Calculated properties

formula; symmetry; system; method; remark; result
ZnBeO2; I-42d, no. 122; conduction electrons; HSE06 with spin–orbit coupling; -; "Seebeck coefficient α for a doping density of 1e+18/cm³ at 300 K -372 μV/K; Seebeck coefficient α for a doping density of 1e+19/cm³ at 300 K -185 μV/K; Seebeck coefficient α for a doping density of 1e+20/cm³ at 300 K -55 μV/K"
Ba3SrO4; Pm-3m; electrons; HSE06 with spin–orbit coupling; -; "Seebeck coefficient α for a doping density of 1e+18/cm³ at 300 K -517 μV/K; Seebeck coefficient α for a doping density of 1e+19/cm³ at 300 K -320 μV/K; Seebeck coefficient α for a doping density of 1e+20/cm³ at 300 K -140 μV/K; Seebeck coefficient α for a doping density of 1e+21/cm³ at 300 K -36 μV/K"
BiSe2; C2/m, no. 12; valence-band holes; HSE06 with spin–orbit coupling; -; "Seebeck coefficient α for a doping density of 1e+18/cm³ at 300 K 491 μV/K; Seebeck coefficient α for a doping density of 1e+19/cm³ at 300 K 303 μV/K; Seebeck coefficient α for a doping density of 1e+20/cm³ at 300 K 175 μV/K; Seebeck coefficient α for a doping density of 1e+21/cm³ at 300 K 85 μV/K"
Ba2YGeS5; Cmc2_1, no. 36; valence-band holes; HSE06 with spin–orbit coupling; -; "Seebeck coefficient α for a doping density of 1e+18/cm³ at 300 K -7 μV/K; Seebeck coefficient α for a doping density of 1e+19/cm³ at 300 K -5 μV/K; Seebeck coefficient α for a doping density of 1e+20/cm³ at 300 K -3 μV/K; Seebeck coefficient α for a doping density of 1e+21/cm³ at 300 K -1 μV/K"
YScTeO6; P-31c; holes; r2SCAN with spin–orbit coupling; The holes are so heavy that they may hop rather than move in bands, which the calculation assumes; "Seebeck coefficient α for a doping density of 1e+18/cm³ at 300 K 800 μV/K; Seebeck coefficient α for a doping density of 1e+19/cm³ at 300 K 602 μV/K; Seebeck coefficient α for a doping density of 1e+20/cm³ at 300 K 404 μV/K; Seebeck coefficient α for a doping density of 1e+21/cm³ at 300 K 215 μV/K"
ZnS; P3m1; electrons; r2SCAN with spin–orbit coupling; -; "Seebeck coefficient α for a doping density of 1e+18/cm³ at 300 K -293 μV/K; Seebeck coefficient α for a doping density of 1e+20/cm³ at 300 K -29 μV/K"
monoclinic GeP; -; conduction electrons; HSE06 with spin–orbit coupling; -; "Seebeck coefficient α for a doping density of 1e+18/cm³ at 300 K -490 μV/K; Seebeck coefficient α for a doping density of 1e+19/cm³ at 300 K -300 μV/K; Seebeck coefficient α for a doping density of 1e+20/cm³ at 300 K -156 μV/K; Seebeck coefficient α for a doping density of 1e+21/cm³ at 300 K -58 μV/K"
cubic Ba2BiTaO6; Fm-3m; electrons; HSE06 with spin–orbit coupling; -; "Seebeck coefficient α for a doping density of 1e+18/cm³ at 300 K -539 μV/K; Seebeck coefficient α for a doping density of 1e+19/cm³ at 300 K -342 μV/K; Seebeck coefficient α for a doping density of 1e+20/cm³ at 300 K -162 μV/K; Seebeck coefficient α for a doping density of 1e+21/cm³ at 300 K -54 μV/K"